Computed values

- MnZr2Al (Fm-3m): PET-OMat-S (machine-learned potential) unit-cell volume (16 atoms) 285.7 Å³, volume per atom 17.86 Å³
- Sr3Fe2PbO9 (P-3m1): DFT-PBEsol unit-cell volume 183.8 Å³, number of atoms in the cell 15
- MgZnYSi2 (Pmmm): r²SCAN-L unit-cell volume (Z = 1) 92.33 Å³
- TiSiP (P4/nmm): GAM unit-cell volume (6 atoms) 79.77 Å³
- InB3N4 (Cm): AM05 unit-cell volume (16 atoms) 166.8 Å³, volume per atom 10.42 Å³
- LBO (LiB3O5): B3LYP unit-cell volume 326.9 Å³, number of formula units Z 4
- SnGeAsTe (P4/mmm): r²SCAN+rVV10 unit-cell volume (Z = 1) 99.92 Å³
- Ta2RhSi2 (P4/mbm): optB88-vdW unit-cell volume 150.8 Å³, number of formula units Z 2